Simulation summary

* potassium hexafluorobismuthate(V) (Ia-3): DFT (r2SCAN) volume of the unit cell (Z = 8) 1099 Å³
* TiCrP (Pnma): DFT (r2SCAN) volume of the unit cell 160.2 Å³, number of formula units Z 4, volume per atom 13.35 Å³
* Ga₄As₃P (Amm2): DFT (LDA) volume of the unit cell 367.2 Å³, number of formula units Z 2
* mixed-valence perovskite CsAuCl₃: AM05 volume of the unit cell (20 atoms) 629.8 Å³
* HfWO4 (P4/mmm): SevenNet-l3i5 (machine-learned potential) volume of the unit cell 65.73 Å³, number of atoms in the cell 6
* La₂YC₃O₉F₃ (Amm2): r²SCAN+D3(BJ)-ATM volume of the unit cell (Z = 2) 426.2 Å³
* alpha-elemental tantalum: RPBE volume of the unit cell 37.23 Å³, number of atoms in the cell 2
* RbLiCl₂ (Cmcm): PET-OMat-S+D3(BJ) (machine-learned potential) volume of the unit cell 418.6 Å³, number of formula units Z 4, volume per atom 26.17 Å³
* AlGe2TaO6 (P4/mmm): SevenNet-l3i5 (machine-learned potential) volume of the unit cell 118.3 Å³, number of formula units Z 1
* ZrRu₃ (Pm-3m): PW91 volume of the unit cell 62.26 Å³, number of formula units Z 1
* CaLuCuS3 (Pnma): DFT (r2SCAN) volume of the unit cell (Z = 4) 478.8 Å³
* Sc₂ZrAl₆ (P6/mmm): DFT (r2SCAN) volume of the unit cell 162.9 Å³, number of atoms in the cell 9
* In₂BN₂As (Imm2): DFT (PBEsol) volume of the unit cell (Z = 2) 176.3 Å³
* platinous oxide (Fm-3m): MACE-MPA-0 (machine-learned potential) volume of the unit cell (Z = 4) 100.4 Å³, volume per atom 12.54 Å³
* Ni₂MnFe (P4/mmm): DFT (LDA) volume of the unit cell (4 atoms) 40.70 Å³
* beta-cristobalite-type germanium(IV) oxide (I-42d): DFT (r2SCAN) volume of the unit cell 192.7 Å³, number of formula units Z 4